Crystal  Space group  Theory  (v_peak − vd(2E_peak))/v_peak for electrons [%]  Field strength at which the electron drift velocity rises to 90% of its maximum [kV/cm]  Electron peak-velocity field [kV/cm]  Average electron energy at 100 kV/cm [eV]  Electron ⟨v⟩ over the first 50 nm travelled at F = 100 kV/cm [10⁷ cm/s]
chalcopyrite CdSiAs2  I-42d  ensemble Monte Carlo (on r2SCAN's valleys corrected by HSE06)  32  4.0  5.5  0.639  4.71